DFT results

Compound, Space group, Theory, Result
ordered Mg2In2.5Al0.5, P4/m, r2SCAN meta-GGA, 5s-projected local density of states at the Fermi level per eV per indium atom 0.13; 5p-projected local density of states at the Fermi level per eV per indium atom 0.37; 3p-projected local density of states at the Fermi level per eV per aluminum atom 0.39
Pt9AgGa2, P4/mmm, r2SCAN meta-GGA, 5d-projected local density of states at the Fermi level per eV per platinum atom 0.99; 4d-projected local density of states at the Fermi level per eV per silver atom 0.27; 4s-projected local density of states at the Fermi level per eV per gallium atom 0.23; 4p-projected local density of states at the Fermi level per eV per gallium atom 0.14
SrLaAuSi3, Fmmm, r2SCAN meta-GGA, 4d-projected local density of states at the Fermi level per eV per strontium atom 0.62; 5d-projected local density of states at the Fermi level per eV per lanthanum atom 0.91; 4f-projected local density of states at the Fermi level per eV per lanthanum atom 0.082; 5d-projected local density of states at the Fermi level per eV per gold atom 0.062; 3p-projected local density of states at the Fermi level per eV per silicon atom 0.16
InAgNi4, F-43m, r2SCAN meta-GGA, 3d-projected local density of states at the Fermi level per eV per nickel atom 0.97; 4d-projected local density of states at the Fermi level per eV per silver atom 0.064; 5s-projected local density of states at the Fermi level per eV per indium atom 0.16; 5p-projected local density of states at the Fermi level per eV per indium atom 0.22
La2Pt6AlGe, C2/m, r2SCAN meta-GGA, 5d-projected local density of states at the Fermi level per eV per lanthanum atom 0.32; 4f-projected local density of states at the Fermi level per eV per lanthanum atom 0.046; 5d-projected local density of states at the Fermi level per eV per platinum atom 0.17; 3p-projected local density of states at the Fermi level per eV per aluminum atom 0.25; 4s-projected local density of states at the Fermi level per eV per germanium atom 0.036; 4p-projected local density of states at the Fermi level per eV per germanium atom 0.41
SnAlSr2S5, Cmc21, r2SCAN meta-GGA, 4d-projected local density of states at the Fermi level per eV per strontium atom 0.077; 3p-projected local density of states at the Fermi level per eV per aluminum atom 0.031; 5s-projected local density of states at the Fermi level per eV per tin atom 0.87; 5p-projected local density of states at the Fermi level per eV per tin atom 0.11; 3p-projected local density of states at the Fermi level per eV per sulfur atom 0.28
Ba2Ga3Ge5, P-4m2, r2SCAN meta-GGA, 5d-projected local density of states at the Fermi level per eV per barium atom 0.20; 4s-projected local density of states at the Fermi level per eV per gallium atom 0.045; 4p-projected local density of states at the Fermi level per eV per gallium atom 0.18; 4s-projected local density of states at the Fermi level per eV per germanium atom 0.055; 4p-projected local density of states at the Fermi level per eV per germanium atom 0.26
V2Ta3B6, Cmmm, r2SCAN meta-GGA, 5d-projected local density of states at the Fermi level per eV per tantalum atom 0.37; 3d-projected local density of states at the Fermi level per eV per vanadium atom 0.81; 2p-projected local density of states at the Fermi level per eV per boron atom 0.056